Computed values

Calculations on a red lead (100) (Pbam)/germanium(110) (Fd-3m) junction with r2SCAN+rVV10 with HSE06 band edges yield a valence band step from Ge to Pb<sub>3</sub>O<sub>4</sub> of -1.38 eV and a conduction band step from Ge to Pb<sub>3</sub>O<sub>4</sub> of -0.304 eV.
With r²SCAN, we obtain for hexagonal YNi<sub>2</sub>Al<sub>3</sub> (P6/mmm, hexagonal) an Y 4d projected DOS at the Fermi level (states/eV per Y atom) of 0.57, a Ni 3d projected DOS at the Fermi level (states/eV per Ni atom) of 0.56 and an Al 3p projected DOS at the Fermi level (states/eV per Al atom) of 0.32.
Experiment gives Dy2Ti2O7 (Fd-3m) a density of 6870 kg/m³. Calculations on monoclinic Dy<sub>2</sub>Ti<sub>2</sub>O<sub>7</sub> (dysprosium titanate) (P2<sub>1</sub>, monoclinic) with r²SCAN yield a ρ of 6.90 g/cm^3 and an energy relative to competing phases of -21 meV per atom.
With r²SCAN, we obtain for cubic ordered Mg<sub>0.75</sub>Zn<sub>0.25</sub>O (P-43m, cubic) a highest polar longitudinal optical phonon frequency of 690 1/cm.